Calculated properties

According to r²SCAN, Sc4CoAu (C2/c) has an elastic stiffness C11 of 124 GPa, an elastic stiffness C12 of 63.7 GPa, an elastic stiffness C13 of 63.0 GPa, an elastic stiffness C22 of 121 GPa, an elastic stiffness C23 of 49.4 GPa and an elastic stiffness C33 of 112 GPa.

At the r²SCAN level, HfZr5N4 (C2/m) shows an elastic stiffness C46 of 5.2 GPa.

At the r²SCAN level, RePO5 (C2/c) shows an elastic stiffness C44 of 61.1 GPa, an elastic stiffness C55 of 39.3 GPa, an elastic stiffness C66 of 39.4 GPa, an elastic stiffness C15 of 2.1 GPa, an elastic stiffness C25 of -1.6 GPa and an elastic stiffness C35 of -1.2 GPa.

According to r²SCAN, Sc3PtAl3Ge2 (P-62m) has an elastic stiffness C11 of 188 GPa, an elastic stiffness C12 of 69.1 GPa, an elastic stiffness C13 of 74.0 GPa, an elastic stiffness C33 of 216 GPa and an elastic stiffness C44 of 95.7 GPa.

According to r²SCAN, Ta4AuC2As (P-6m2) has an elastic stiffness C11 of 376 GPa, an elastic stiffness C12 of 129 GPa, an elastic stiffness C13 of 168 GPa, an elastic stiffness C33 of 406 GPa and an elastic stiffness C44 of 122 GPa.

At the r²SCAN+rVV10 level, C8H12N2NiO4S (Pmc21) shows an elastic stiffness C44 of 24.2 GPa, an elastic stiffness C55 of 7.4 GPa and an elastic stiffness C66 of 3.8 GPa.

According to r²SCAN, Mg5AgGa2 (Pbam) has an elastic stiffness C11 of 94.9 GPa, an elastic stiffness C12 of 31.6 GPa, an elastic stiffness C13 of 28.1 GPa, an elastic stiffness C22 of 80.8 GPa, an elastic stiffness C23 of 49.4 GPa and an elastic stiffness C33 of 78.6 GPa.

At the r²SCAN level, titanite-type CaSi2O5 (C2/c) shows an elastic stiffness C44 of 28.6 GPa, an elastic stiffness C55 of 114 GPa, an elastic stiffness C66 of 97.1 GPa, an elastic stiffness C15 of 51.7 GPa, an elastic stiffness C25 of 10.4 GPa and an elastic stiffness C35 of -7.6 GPa.